First-principles data

Compound & Symmetry & Functional & X-ray linear dichroism (XLD) at the oxygen K edge [Mb] & Bethe-Salpeter exciton binding energy E$_b$ of the first O 1s absorption peak [eV] \\
\hline
KAgCO$_3$ & Ibca, no. 73 & BSE on r2SCAN & 2.883 & 1.8 \\
ilmenite-type CuVO$_3$ & R-3, no. 148 & BSE on r2SCAN & 1.29 & 0.5 \\